Computed values

MgPdGa [P63/mmc] / r2SCAN / magnetic moment: 0.00 μB/formula unit
GaS2ScTe [P-3m1] / HSE06+D3 / total magnetic moment: 0.00 μB per formula unit
Cs2CuF4 [Cmce] / r2SCAN+U / magnetic moment: 1.00 μB/formula unit
Ca2CoMnO6 [R-3] / r2SCAN+U / total spin moment: 4.0 μB per formula unit
F4H2Mg [Pmn2_1] / r2SCAN+rVV10 / total magnetic moment: 0.00 μB/formula unit
AlRbSb2 [P-42_1m] / r2SCAN+rVV10 / net moment per formula unit: 0.00 μB
CdSiSr [P6_3/mmc] / r2SCAN / total spin moment: 0.00 μB/formula unit
Ba2RuS6Sr [I4/m] / r2SCAN / magnetic moment: 0.00 μB per formula unit
CuGdO8W2 [P-1] / r2SCAN+U (remark: the magnetic order is undecided) / net magnetic moment: 7.00 μB/formula unit
Co6Ni5Zn [P4/mmm] / PBEsol (remark: the magnetic order is undecided) / magnetic moment per formula unit: 11.82 μB
Li3TaO4 (lithium orthotantalate) [Pmn2_1] / HSE06 / magnetic moment per formula unit: 0.00 μB
CdCuInMn [P4mm] / PBEsol (remark: another spin order may be lower) / magnetic moment: 3.27 μB/formula unit
beta-nickel monosulfide / r2SCAN / magnetic moment per formula unit: 0.00 μB
monoclinic aluminium niobate / r2SCANh / total spin moment: 0.00 μB per formula unit
SrSm2Al2O7 [I4/mmm] / r2SCAN (remark: 4f moments left out) / net magnetic moment: 0.00 μB/formula unit
NaMg31Ge16 [I-43m] / r2SCAN / total spin moment: 0.00 μB per formula unit